Computed values

CdSeS in P2_13, temperature: 300
functional: r²SCAN+rVV10
lattice thermal conductivity along c at 300 K by the Boltzmann equation in r2SCAN: 2.12 W/(m K)

Ga3InY2O9 in P6_3cm, temperature: 300
functional: r²SCAN
lattice thermal conductivity along c at 300 K by the Boltzmann equation in r2SCAN: 12.98 W/(m K)